When monoclinic Ag4Ca2F9 (C2/c) is calculated with r2SCAN, the energy above the convex hull is 66 meV per atom, the cohesive energy (E_coh) is 3.94 eV/atom, the density of states at the Fermi energy is 0.37 per eV per atom, the band-structure Sommerfeld coefficient γ_band is 12.9 mJ/(mol K²) and the mass density is 5.15 g/cc.
We ran r2SCAN on SrNi6Ga4 (P-6m2) and found that its energy above the convex hull is 73 meV per atom, its cohesive energy (E_coh) is 4.05 eV/atom, its density of states at the Fermi energy is 0.54 per eV per atom, its band-structure Sommerfeld coefficient γ_band is 14.1 mJ/(mol K²) and its mass density is 7.73 g/cc.
When monoclinic Sn7Pd4Ca3 (C2/m) is calculated with r2SCAN, the energy above the convex hull is 48 meV per atom, the cohesive energy (E_coh) is 3.87 eV/atom, the density of states at the Fermi energy is 0.41 per eV per atom, the band-structure Sommerfeld coefficient γ_band is 13.7 mJ/(mol K²), the mass density is 7.14 g/cc and the formation energy with SOC is -0.616 eV/atom.
We ran r2SCAN on TiCu4ZnAl2 (P4/mmm) and found that its energy above the convex hull is 49 meV per atom, its cohesive energy (E_coh) is 3.84 eV/atom, its density of states at the Fermi energy is 0.39 per eV per atom, its band-structure Sommerfeld coefficient γ_band is 7.44 mJ/(mol K²) and its mass density is 6.65 g/cc.
When Pt5TiGe3 (Amm2) is calculated with PBEsol+DMFT, the electronic specific-heat coefficient γ is 11.295 mJ/(mol K²).
We ran PBEsol+DMFT on tetragonal PdZrSc2 (P4/mmm) (-1% (001) biaxial strain) and found that its electronic specific-heat coefficient γ is 12.480 mJ/(mol K²).
We ran a learned potential, harmonic, on a structure that the potential relaxed and DFT didn't on trigonal Cd13Mg4Sr7As16 (P3m1) (element: Mg) and found that its edge ratio ν_high/ν_low of the lowest-lying vibrational band gap predicted by an ML potential (1 for a gapless spectrum) is 1.07, its vibrational zero-point energy calculated with a machine learning force field is 24.4 meV per atom, its vibrational entropy at 298 K from a machine-learning potential is 1588 J/(mol K), its average vibrational frequency of Mg from a machine-learning potential is 185 cm⁻¹ and its rms displacement of Mg along one axis at 298 K from a machine-learned potential is 0.181 Å.
We ran PBEsol+DMFT on trigonal InCu2AuCo2 (P3m1) and found that its electronic specific-heat coefficient γ is 49.848 mJ/(mol K²).
When monoclinic Ni3Au4 (Cm) is calculated with PBEsol+DMFT, the electronic specific-heat coefficient γ is 38.087 mJ/(mol K²).
When MnGaF5·2H2O (Imma) is calculated with r2SCAN+U, the CV at 50 K is 42 J/(mol K), the CV at 100 K is 101 J/(mol K), the CV at 200 K is 182 J/(mol K), the CV at 298 K is 221 J/(mol K), the CV at 600 K is 264 J/(mol K) and the CV at 1000 K is 283 J/(mol K).
We ran r2SCAN on orthorhombic PdNbB (Cmcm) and found that its energy above the convex hull is 0.0 meV per atom, its cohesive energy (E_coh) is 6.23 eV/atom, its density of states at the Fermi energy is 0.45 per eV per atom, its band-structure Sommerfeld coefficient γ_band is 3.15 mJ/(mol K²) and its mass density is 9.32 g/cc.
We ran PET-OMAD-S (machine-learned potential) on cubic Mg4SrRb (F-43m) and found that its lowest optical phonon frequency at Γ (imaginary shown as negative) is 95.38 cm⁻¹, its linear CTE α_avg (300 K) is 23.92 ppm/K, its mode-averaged Grüneisen parameter at T = 300 K is 1.122, its molar heat capacity at constant pressure and 300 K is 149.04 J/(mol K) and its 298.15 K entropy is 249.42 J/(mol K).
When orthorhombic NbTaW2C4 (Pmmm) is calculated with PBEsol+DMFT, the electronic specific-heat coefficient γ is 7.824 mJ/(mol K²).
When Ba5YTe6 (C2/m) is calculated with r2SCAN+rVV10, the energy above the convex hull is 31 meV per atom, the cohesive energy (E_coh) is 4.53 eV/atom, the density of states at the Fermi energy is 0.26 per eV per atom, the band-structure Sommerfeld coefficient γ_band is 7.2 mJ/(mol K²), the mass density is 5.33 g/cc and the formation energy with SOC is -1.986 eV/atom.
When rhombohedral CoIr3 (R-3m) is calculated with PBEsol+DMFT, the electronic specific-heat coefficient γ is 19.928 mJ/(mol K²).
When monoclinic Ru3FeSc2C2P2 (Cm) (-1.6% (100) biaxial strain) is calculated with PBEsol+DMFT, the electronic specific-heat coefficient γ is 10.90 mJ/(mol K²).
When tetragonal Ga4Fe5Si (P4/mmm) is calculated with PBEsol+DMFT, the electronic specific-heat coefficient γ is 55.37 mJ/(mol K²).
We ran r2SCAN on trigonal Pd4Mg2Sc3 (P-3m1) and found that its energy above the convex hull is 71 meV per atom, its cohesive energy (E_coh) is 4.26 eV/atom, its density of states at the Fermi energy is 0.78 per eV per atom, its band-structure Sommerfeld coefficient γ_band is 16.47 mJ/(mol K²) and its mass density is 6.34 g/cc.
When zinc-blende indium(III) antimonide (InSb) (F-43m) (temperature: 800, phases: both) is calculated with r2SCAN+rVV10, the crystal-to-liquid enthalpy change ΔH at 800 K by ab initio MD is 52.6 kJ/mol, the first-principles MD volume change ΔV/V_cryst on going from the crystalline to the molten state at 800 K is -11 %, the density in the molten state at 800 K (DFT-MD) is 6.31 g/cc, the average diffusion constant of atoms in the liquid at T = 800 K by ab initio MD is 2.6 10⁻⁵ cm²/s, the g(EF) of the melt at T = 800 K from ab initio MD is 0.46 per eV and atom and the V_cryst (AIMD, 800 K) is 34.95 Å³/atom.
When hexagonal Pd5Ca (P6/mmm) is calculated with PET-OMAD-S (machine-learned potential), the lowest optical phonon frequency at Γ (imaginary shown as negative) is 59.89 cm⁻¹, the linear CTE α_avg (300 K) is 10.15 ppm/K, the mode-averaged Grüneisen parameter at T = 300 K is 1.803, the molar heat capacity at constant pressure and 300 K is 145.14 J/(mol K) and the 298.15 K entropy is 221.52 J/(mol K).
When orthorhombic InHgAc2 (Pmma) is calculated with r2SCAN, harmonic, the ratio of the frequencies just above and just below the lowest phonon gap in r2SCAN (1 for a gapless spectrum) is 1, the zero-point energy EZP from r2SCAN phonons is 11.1 meV per atom and the lattice vibrational entropy (r2SCAN, T = 298 K) is 235.2 J/(mol K).
When trigonal MoHf2SiC4 (P3m1) (40% unlike-species pairs, P3m1 ordering) is calculated with PBEsol+DMFT, the electronic specific-heat coefficient γ is 5.152 mJ/(mol K²).
When GaHfTe (P4/nmm) is calculated with r2SCAN, the energy above the convex hull is 120 meV per atom, the cohesive energy (E_coh) is 4.45 eV/atom, the density of states at the Fermi energy is 0.43 per eV per atom, the band-structure Sommerfeld coefficient γ_band is 3.00 mJ/(mol K²), the mass density is 9.70 g/cc and the formation energy with SOC is -0.623 eV/atom.
When cubic RuMoWV (F-43m) is calculated with r2SCAN, the energy above the convex hull is 90 meV per atom, the cohesive energy (E_coh) is 6.23 eV/atom, the density of states at the Fermi energy is 0.81 per eV per atom, the band-structure Sommerfeld coefficient γ_band is 7.60 mJ/(mol K²), the mass density is 12.26 g/cc and the formation energy with SOC is -0.078 eV/atom.